Computed values

According to r²SCAN+U, double perovskite Ca2CoReO6 has a root-mean-square displacement of Ca along one axis at 0 K of 0.049 Å, a root-mean-square displacement of Co along one axis at 0 K of 0.040 Å, a root-mean-square displacement of Re along one axis at 0 K of 0.027 Å and a root-mean-square displacement of O along one axis at 0 K of 0.057 Å.
According to GGA-PBEsol, a neutral vacant N site in Ta2CN (P-6m2, #187) (supercell of 36 atoms) has a DOS near EF (about ±0.4 eV) of 0.488 states/eV per atom.
According to r²SCAN, AlAmTeO6 (P-31c) has a Te 5s orbital occupancy per atom of 0.7, an occupied Te 5s band center relative to the valence band maximum of -10.96 eV, a Te 5p orbital occupancy per atom of 1.3, an occupied Te 5p band center relative to the valence band maximum of -7.09 eV, an O 2p orbital occupancy per atom of 5.0 and an occupied O 2p band center relative to the valence band maximum of -4.24 eV.
At the optPBE-vdW level, dipotassium diselenide (P63/mmc, #194) (remark: without LO-TO splitting) shows a maximum zone-center phonon frequency (no LO-TO splitting) of 235 cm^-1.